Within HSE06, Ga on the Si site adjacent to F on the C site in 4H-silicon carbide (P63mc) is found to have a magnetic moment (q = +2) of 0 Bohr magnetons and a magnetic moment (q = 0) of 0 Bohr magnetons.
Within HSE06, S on O's site next to interstitial N in monoclinic HfO2 (P21/c) (remark: S_O–N_i(+1) can rearrange into a lower defect; S_O–N_i can rearrange into a lower defect; a level of S_O–N_i may be missing) is found to have a magnetic moment (q = +1) of 0 Bohr magnetons.
Se on As's site next to a vacancy of Ga in zinc-blende GaAs (F-43m) was studied in HSE06, where its magnetic moment (q = -1) equals 1 Bohr magnetons and its magnetic moment (q = -2) equals 0 Bohr magnetons.
N on the O site adjacent to Ge on the Ga site in monoclinic gallium oxide was studied in HSE06 (remark: the host may rearrange around Ge_Ga–N_O(+3)), where its magnetic moment (q = +3) equals 1 Bohr magnetons.
A N self-interstitial adjacent to S on the N site in wurtzite aluminum nitride (P63mc) was studied in HSE06 (remark: the host may rearrange around S_N–N_i(-2)), where its magnetic moment (q = -2) equals 0 Bohr magnetons.